Formula, Symmetry, Case, Method, Remark, Result, experimental value
MnCr2, Cmcm, -, CHGNet 0.3.0 (machine-learned potential), without LO-TO splitting, maximum zone-center phonon frequency (no LO-TO splitting) 218 1/cm, -
Ru4RhGa5, P4/mmm, -, r2SCAN meta-GGA, -, Ru–Ga nearest-neighbor distance 2.57 Å; Rh–Ga nearest-neighbor distance 2.62 Å, -
C3H6AgClN4, Pnma, -, r2SCAN+rVV10, -, incompressibility 19 GPa, -
Hf2Sr2BaO7, I4/mmm, -, r2SCAN shifted to the HSE06 gap, -, refractive index for 589 nm light polarised normal to the c axis 1.96; c-axis refractive index at 589 nm 1.99, -
rock-salt rubidium chloride, -, -, PBE0, -, shear modulus (isotropic average) 8.04 GPa; isotropic Young's modulus 20.5 GPa; orientation-averaged Poisson's ratio 0.274; elastic modulus C11 34.2 GPa; elastic modulus C12 5.5 GPa; elastic modulus C13 5.5 GPa, "shear modulus = 7.73 GPa (rock salt, 300 K, Hill average from single-crystal stiffnesses, ultrasonic pulse), Young's modulus = 19 GPa (polycrystal, 298 K), Poisson's ratio = 0.296 (rock salt, 300 K, Hill average of single-crystal elastic constants, resonance), C11 = 36.45 GPa (rock salt, single crystal), C12 = 6.153 GPa (NaCl type, single crystal, 298 K, adiabatic)"
AlTlTe2, I4/mcm, -, r2SCAN+rVV10, -, E_f -0.6 eV/atom, -
PuCu2Ba3O9, C2/m, -, r2SCAN meta-GGA, -, density of states effective mass for electrons 2.8 m_0; effective density of states at the conduction band edge at 300 K 1.1e+20 cm⁻³; ΔE to next CB (same spin) 0.10 eV; effective mass (holes) 1.9 m_0; hole density-of-states effective mass 3.5 m_0; valence band effective density of states Nv at 300 K 1.7e+20 cm⁻³, -
Au8Mg, I4/mmm, -, r2SCAN meta-GGA, -, L* (CIELAB colour) 85; CIELAB a* 10; CIELAB yellow-blue coordinate b* 24; chroma C* 26, -
cubic magnesium germanide, -, "interstitial H atom, in the growth that favours it most", r2SCAN with HSE06 band edges, -, ΔEf(q = +1) with the Fermi energy at the VBM 1.46 eV; ΔEf(q = -1) with the Fermi energy at the VBM 2.12 eV, -
Tb5GeTe5, C2/m, -, r2SCAN meta-GGA, -, incompressibility 53 GPa, -
Al4PdRh, C2/m, -, r2SCAN meta-GGA, -, main component Vzz of the EFG tensor at Rh 0.37 ×10²¹ V/m²; ηQ(Rh) 0.30; main component Vzz of the EFG tensor at Pd 3.59 ×10²¹ V/m²; ηQ(Pd) 0.91; size of the Pd NMR quadrupolar coupling CQ 57.4 MHz; highest nuclear quadrupole resonance frequency of palladium 15.4 MHz, -
CuMo4, I4/m, -, PET-OMat-S (machine-learned potential), -, Voigt–Reuss–Hill shear modulus 60.03 GPa; aggregate Young's modulus Y (VRH) 164.6 GPa; elastic modulus C11 297.2 GPa; elastic modulus C12 151.8 GPa; elastic modulus C13 173.3 GPa; elastic modulus C33 321.5 GPa, -
PdSrP6, C2/m, -, sX-LDA, -, theoretical electronic band gap 0.3 eV, -
C11H17N5O5, C2, -, r2SCAN+rVV10, -, mean net atomic charge of C from Bader analysis 0.67 e; mean net atomic charge of H from Bader analysis 0.24 e; mean net atomic charge of O from Bader analysis -1.17 e; mean net atomic charge of N from Bader analysis -1.12 e, -
Cu9Mn3Tb2P7, P-6, -, r2SCAN meta-GGA, -, reflectivity (450 nm) 46 %; reflectivity (550 nm) 50 %; reflectivity (633 nm) 50 %; reflectivity (650 nm) 50 %, -
InCuY4, P21/m, -, r2SCAN meta-GGA, -, Y 4d orbital occupancy per atom 2.1; barycentre of the filled part of the Y 4d band referenced to the Fermi energy -1.33 eV; Cu 3d orbital occupancy per atom 9.7; barycentre of the filled part of the Cu 3d band referenced to the Fermi energy -3.21 eV; In 5s orbital occupancy per atom 1.2; barycentre of the filled part of the In 5s band referenced to the Fermi energy -5.68 eV, -
TiHfCa2O6, P21/c, electron transport, r2SCAN + spin-orbit coupling, -, "S (600 K, doping 1e+18 cm⁻³) -752 μV/K; S (600 K, doping 1e+19 cm⁻³) -554 μV/K; S (600 K, doping 1e+20 cm⁻³) -359 μV/K; S (600 K, doping 1e+21 cm⁻³) -177 μV/K", -
Sn2Rb2SbP, P3m1, -, r2SCAN+rVV10, -, "theoretical direct gap Eg,dir with spin-orbit coupling included 0.26 eV", -
Hf4C2SbAs, P-6m2, "Nb replacing Hf (site 1 of 2), 1 in 16", DFT (PBEsol), -, density of states N(E) averaged over approximately EF ± 0.4 eV 0.397 states/eV per atom, -
Pt3PdLa2Ge4, P-4m2, -, r2SCAN meta-GGA, -, DOS at the Fermi level 0.51 per eV per atom, -
AgFr4Br3, Cmmm, -, r2SCAN+rVV10 shifted to the HSE06 gap, -, a-axis refractive index at 589 nm 2.01; refractive index at 589 nm for light polarized along b 2.00; c-axis refractive index at 589 nm 2.09, -
amorphous Al2SiO5, -, "interstitial O, mean over sites", HSE06 hybrid DFT, this method missed its lab check; a learned potential made the glass; HSE06 spreads holes too much in silica, "vertical charge transition level above the VBM, charge +1 to 0 3.88 eV; vertical trap depth below the conduction band edge for q = +1 → 0 1.86 eV; vertical charge transition level above the VBM, charge -1 to -2 4.67 eV; vertical trap depth below the conduction band edge for q = -1 → -2 1.06 eV", -
Bi2IrTi4, I4/mcm, -, r2SCAN meta-GGA, -, main component Vzz of the EFG tensor at Ti 3.20 ×10²¹ V/m²; ηQ(Ti) 0.35; size of the Ti NMR quadrupolar coupling CQ 19.1 MHz; highest nuclear quadrupole resonance frequency of titanium 4.05 MHz; main component Vzz of the EFG tensor at Bi 23.0 ×10²¹ V/m², -
SnZrSe4, Imm2, -, r2SCAN+rVV10, -, Zr 4d orbital occupancy per atom 2.8; Sn 5s orbital occupancy per atom 1.8; centroid of the occupied Sn 5s PDOS (E_VBM = 0) -5.55 eV; Sn 5p orbital occupancy per atom 1.8; Se 4p orbital occupancy per atom 4.4; centroid of the occupied Se 4p PDOS (E_VBM = 0) -3.09 eV, -